According to PBE, erbium monosulfide (ErS) (No. 216) has a cell volume of 241.1 Å³ and a number of formula units Z of 4.
According to r²SCAN, Mg$_{2}$IrAu (No. 123) has a cell volume of 63.48 Å³ and a number of formula units Z of 1.
According to revPBE, gamma-Ge3N4 (Fd-3m) has a cell volume of 583.8 Å³ and a number of formula units Z of 8.
According to r²SCAN, FeRh$_{2}$Al$_{3}$ (No. 123) has a cell volume (Z = 1) of 77.70 Å³ and a volume per atom of 12.95 Å³.
According to MACE-MPA-0 (machine-learned potential), LaBa2TaO6 (C2/m) has a cell volume of 332.2 Å³ and a number of atoms in the cell of 20.
At the PBEsol level, Hg2GeSe4 (C2) shows a cell volume (14 atoms) of 365.5 Å³.
At the PBE level, HfTaSi$_{8}$C$_{10}$ (No. 8) shows a cell volume of 453.8 Å³, a number of formula units Z of 2 and a volume per atom of 11.34 Å³.
According to r²SCAN, CaAl2O4 (P63) has a cell volume of 535.9 Å³ and a number of formula units Z of 6.
At the HSE06 level, Pd$_{3}$Si (No. 221) shows a cell volume (Z = 1) of 56.41 Å³.
At the PBE+D3 level, monoclinic indium monoselenide (No. 12) (remark: doubtful: it relaxed to a cell whose proportions differ from the given one's by over 8%) shows a cell volume (8 atoms) of 223.8 Å³.
According to LDA, B1 indium nitride has a cell volume (Z = 4) of 97.66 Å³.
According to r²SCAN+rVV10, Hg$_{2}$GaTe$_{3}$I (No. 4) has a cell volume (Z = 2) of 477.4 Å³.
At the PET-OMat-S (machine-learned potential) level, MnPt$_{6}$Ni (No. 123) shows a cell volume of 118.6 Å³ and a number of atoms in the cell of 8.
According to r²SCAN, melilite-type Er$_{2}$Be$_{2}$GeO$_{7}$ has a cell volume of 255.4 Å³, a number of atoms in the cell of 24 and a volume per atom of 10.64 Å³.
According to r²SCAN+rVV10, KBaGeP$_{2}$ (No. 69) has a cell volume of 1199 Å³ and a number of atoms in the cell of 40.
At the PBEsol level, Co$_{2}$FeSi (No. 123) shows a cell volume (4 atoms) of 42.21 Å³.
At the r²SCAN level, CuPd2PtO6 (Cmmm) shows a cell volume (20 atoms) of 220.4 Å³.
According to PBEsol, V3Ni (Pm-3n) has a cell volume (8 atoms) of 98.00 Å³ and a volume per atom of 12.25 Å³.
At the r²SCAN level, SrY2Ni4Ga2 (C2/m) shows a cell volume (18 atoms) of 333.9 Å³.
At the SevenNet-l3i5 (machine-learned potential) level, CoNiCu (No. 44) shows a cell volume of 65.61 Å³ and a number of formula units Z of 2.
According to r²SCAN, Na3ScF6 (P21/c) has a cell volume of 258.0 Å³ and a number of atoms in the cell of 20.
According to SevenNet-l3i5 (machine-learned potential), Cd$_{2}$PbSSe$_{2}$ (No. 119) has a cell volume of 383.6 Å³ and a number of atoms in the cell of 12.
At the PBEsol level, InGaAlSb$_{2}$As (No. 6) shows a cell volume (12 atoms) of 343.6 Å³.
At the PET-MAD-S 1.6 (machine-learned potential) level, 15R-ZnS (R3m) shows a cell volume (hexagonal axes, Z = 15) of 588.4 Å³ and a volume per atom of 19.61 Å³.
According to LC-ωPBE, CuAuInAlTe$_{4}$ (No. 5) has a cell volume of 461.7 Å³ and a number of atoms in the cell of 16.
According to LDA, Au$_{4}$Zn$_{4}$Ge (No. 139) has a cell volume (18 atoms) of 275.3 Å³ and a volume per atom of 15.29 Å³.
According to r²SCAN+D3(BJ), zinc-blende AlAs (F-43m) has a cell volume (Z = 4) of 181.1 Å³ and a volume per atom of 22.64 Å³.
According to r²SCAN, BaAcZrNbON$_{4}$ (No. 99) has a cell volume of 143.2 Å³ and a number of atoms in the cell of 9.
At the PBE+U level, Gd3Pd5Ga (Imma) shows a cell volume (Z = 4) of 727.2 Å³.
At the r²SCAN+rVV10 level, In$_{3}$Se$_{4}$S (No. 8) shows a cell volume of 1289 Å³ and a number of formula units Z of 6.
At the r²SCAN+rVV10 level, BaLaGa (Cmcm) shows a cell volume of 462.4 Å³ and a number of formula units Z of 4.
At the PET-OMat-S (machine-learned potential) level, Hf2ZrTi2N5 (Cm) shows a cell volume of 220.9 Å³ and a number of atoms in the cell of 20.